Calculated properties

r2SCAN meta-GGA run on Ba2InGaBi2 in Pm finished: conventional cell volume (6 atoms) = 215.9 Å³, volume per atom = 35.98 Å³
PET-OMAD-S (machine-learned potential) run on Ga3PO7 in R3m finished: conventional cell volume (hexagonal axes, 33 atoms) = 367.9 Å³
MACE-MPA-0 (machine-learned potential) run on VTiO4 in Pmc21 finished: cell volume V = 203.9 Å³, number of formula units Z = 2, volume per atom = 16.99 Å³
r2SCAN+rVV10 run on Cs2TeSe2 in Cmc21 finished: unit cell volume = 769.4 Å³, number of formula units Z = 4